Calculated properties

r²SCAN+rVV10 run on Nb1 Ru3 Ta1 Zr1 in P4mm finished: volume of the conventional unit cell = 96.95 Å³, number of atoms in the cell = 6, volume per atom = 16.16 Å³
PBEsol+D3 run on Cd1 Mg1 Te2 in P-4m2 finished: volume of the conventional unit cell = 132.7 Å³, number of atoms in the cell = 4
PBEsol run on In3 Se2 Te2 in R-3m finished: volume of the conventional unit cell (hexagonal axes, 21 atoms) = 575.6 Å³, volume per atom = 27.41 Å³
MACE-MPA-0 (machine-learned potential) run on Cu2 Ge1 O2 in C2/c finished: volume of the conventional unit cell (20 atoms) = 266.8 Å³
LDA run on C3 Si1 Ta1 Zr5 in P3m1 finished: volume of the conventional unit cell = 156.7 Å³, number of atoms in the cell = 10
r2SCAN run on Ge4 Hf3 Nb2 Ta2 Zr1 in C2 finished: volume of the conventional unit cell (24 atoms) = 440.1 Å³
r2SCAN run on RhIr7BeHgAl6 in P4/nmm finished: volume of the conventional unit cell (Z = 2) = 436.2 Å³
r2SCAN run on HfZrMoIr in P4mm finished: volume of the conventional unit cell = 71.63 Å³, number of atoms in the cell = 4
SCAN run on zinc-blende mercury selenide finished: volume of the conventional unit cell (8 atoms) = 233.1 Å³
PBEsol run on Cr1 Hf2 V3 in R-3m finished: volume of the conventional unit cell (hexagonal axes, 18 atoms) = 276.2 Å³
optB86b-vdW run on Al1 Sc1 Zn2 in P4/mmm finished: volume of the conventional unit cell (Z = 1) = 66.49 Å³
r²SCAN+D4 run on Br1 Cl1 P2 S2 in Pm finished: volume of the conventional unit cell = 169.6 Å³, number of atoms in the cell = 6, volume per atom = 28.26 Å³